DFT results

crystal; space group; theory; result
EuIr2Sb2; P4/nmm, no. 129; r2SCAN; "unit-cell volume 216.0 Å³; number of formula units Z 2; volume per atom 21.60 Å³"
NbW2Ta; P4mm, no. 99; PET-OMat-S (machine-learned potential); "unit-cell volume (4 atoms) 68.47 Å³; volume per atom 17.12 Å³"